ZrPt$_2$NiGe$_4$ [Pm]; DFT (PBE); unit cell volume: 138.4 Å³; number of atoms in the cell: 8
Ni$_8$Ga$_2$Sb [C2/m]; PET-OMat-S (machine-learned potential); unit cell volume: 266.4 Å³; number of formula units Z: 2
HgTe [P6$_2$22]; r2SCAN+rVV10; unit cell volume (6 atoms): 186.0 Å³
SeS [Fddd]; r2SCAN+rVV10; unit cell volume: 1135 Å³; number of atoms in the cell: 32